LaZnAl2Si (I4mm) by M06-SX -> DOS within ~0.4 eV of EF 0.329 states/eV per atom
Au2Cu (Cmcm) by mBEEF -> DOS within ~0.4 eV of EF 0.270 states/eV per atom